rhombohedral B₅AlN₄Sb₂ (R3) by DFT-PBEsol → reflectance at 589 nm 31.42 %, refractive index at 589 nm 3.419, extinction coefficient at 589 nm 0.644, refractive index at 193 nm 2.537, extinction coefficient at 193 nm 2.027
Cs2LiAl3F12 (R-3m), electrons by r2SCAN + SOC → highest power factor over relaxation time (300 K) 3.0 ×10¹⁰ W/(m K² s), highest power factor over relaxation time (600 K) 8.2 ×10¹⁰ W/(m K² s), highest power factor over relaxation time (900 K) 15 ×10¹⁰ W/(m K² s)
CuAu-type GaInAs₂, hydrogen at an interstitial site next to tellurium incorporated on the arsenic sublattice, an ordered alloy by DFT-HSE06 (remark: the host may rearrange around Te_As–H_i(0); shallow levels aren't counted) → lowest stable charge 0 e
tetragonal Cd₅TeS₄ (I-4m2) by HSE06 + SOC → undoped conductivity over relaxation time (900 K) 0.0032 ×10¹⁸ per Ω m s
FeSO4·4H2O (P21/c) by DFT-HSE06 → sizes of the largest moments within atomic spheres (Fe) 3.51 μB
SnInBiTe4, sheet, +1% uniaxial strain along a shortest lattice vector by AM05 (remark: doubtful) → electron affinity 4.80 eV
LaPd2Au2Zn (Cmmm) by DFT-r2SCAN → reflectance (450 nm) 51 %, reflectance (550 nm) 54 %, reflectance (633 nm) 55 %, reflectance (650 nm) 56 %
tetragonal Sn₄Pd₃IrSr₂ (P-4m2) by DFT-r2SCAN → states at Fermi level with spin-orbit coupling 0.51 per eV per atom
Cr₀.₅V₁.₅WO₆ (P4₂/mnm), random solid solution by r2SCAN+U → volume 10.6 Å³ per atom
monoclinic Zn₂Cs₂O₃ (C2/m) by r2SCAN shifted to the HSE06 gap → refractive index at 589 nm (perpendicular to the ab plane) 1.92, refractive index at 589 nm (along a) 1.94, refractive index at 589 nm (along b) 1.98
alpha-MnS by OFR2 → spin moment of Mn 4.12 μB [expt.: ordered moment = 5 μB (α, for Mn, 4.2 K)]
orthorhombic La₂Se (Cmc2₁) by DFT-r2SCAN → volume 34.9 Å³ per atom